Q: What does r2SCAN+rVV10 give for P42/mnm MgF2(101) on Fm-3m Pd(111) (remark: this method missed its lab check)?
A: The static permittivity of the film's bulk crystal along the normal is 4.72 and the electronic permittivity of the film's bulk crystal along the normal is 1.98.

Task: estimate the r2SCAN+rVV10 result for La2Si2O7(001) deposited on Al(100) (remark: this method missed its lab check).
Answer: static permittivity of the film's bulk crystal along the normal 10.7 and electronic permittivity of the film's bulk crystal along the normal 3.27